First-principles data

- Al5Au5Sr2 (Amm2): r2SCAN elastic constant (C44) 38.5 GPa, elastic constant (C55) 47.5 GPa, elastic constant (C66) 38.1 GPa
- INiO6Sr (C2): r2SCAN nearest neighbours (I–O) 1.85 Å, nearest neighbours (Ni–O) 1.87 Å, nearest neighbours (Sr–O) 2.52 Å
- As2LaRh2 (I4/mmm): r2SCAN quadrupole coupling size (As) 23.9 MHz, highest NQR line (As) 12.0 MHz
- BeHgSe2 (I-42d): r2SCAN (remark: signs depend on the cell's orientation) Pockels coefficient (r63) -11.6 pm/V, Pockels coefficient (r41) -5.20 pm/V
- La2SnSi (P21/m): r2SCAN field gradient Vzz (Sn) -16.2 ×10²¹ V/m², field gradient's asymmetry (Sn) 0.65, field gradient Vzz (Si) -3.32 ×10²¹ V/m², field gradient's asymmetry (Si) 0.14
- (011)-oriented B4LiNb surface (Immm): PBEsol surface energy 2.18 J/m2
- As36Se64 glass: r2SCAN+rVV10 (remark: a learned potential made the glass) harmonic heat capacity (100 K) 0.226 J/(g K), harmonic heat capacity (150 K) 0.268 J/(g K), harmonic heat capacity (200 K) 0.289 J/(g K), harmonic heat capacity (250 K) 0.300 J/(g K), harmonic heat capacity (300 K) 0.306 J/(g K), harmonic heat capacity (400 K) 0.313 J/(g K)
- CuMnS4Sb (Imma): r2SCAN states at the Fermi level 0.37 per eV per atom
- C3N4Ti8 (C2/m): r2SCAN density 5.08 g/cm³, energy above competing phases 26 meV/atom, cohesive energy 6.80 eV/atom, states at Fermi level 0.26 per eV per atom
- AgAuMg6 (I4/mmm): PET-OMat-S (machine-learned potential) lowest optical phonon at the zone centre (negative if imaginary) 45.59 cm⁻¹
- Bi3ClO4 (C2/c): rev-vdW-DF2 theoretical band gap 2.29 eV [expt.: optical gap 2.79 eV (powder, indirect)]
- C10H8N2O4Zn (P-1): r2SCAN+rVV10 energy above hull 327 meV/atom, cohesive energy 5.00 eV/atom, density 1.98 g/cm³
- Al2Ga2N3P (Cmm2): PET-MAD-S 1.6 (machine-learned potential) shear modulus (Hill average) 94.77 GPa, Young's modulus (Hill average) 237.3 GPa, Poisson's ratio (Hill average) 0.252, Vickers hardness (empirical estimate) 14.31 GPa, longitudinal speed of sound in a polycrystal 8.180 km/s, transverse speed of sound in a polycrystal 4.709 km/s
- Cs2Li3WAs3Se (P21/c): r2SCAN volume 27.6 Å³/atom
- Ba4BrI2In (P2/m): r2SCAN+rVV10 plasma frequency 1.90 eV, rms Fermi velocity 4.00 ×10⁵ m/s, resistivity times mean free path 57.7 ×10⁻¹⁶ Ω m², lowest plasma frequency 1.80 eV, highest plasma frequency 2.03 eV, resistivity times mean free path along best axis 52.2 ×10⁻¹⁶ Ω m²
- Ru2TlY3 (P4/mmm): r2SCAN mean Bader basin volume (Y) 15.6 Å³, mean Bader basin volume (Ru) 26.7 Å³, mean Bader basin volume (Tl) 32.7 Å³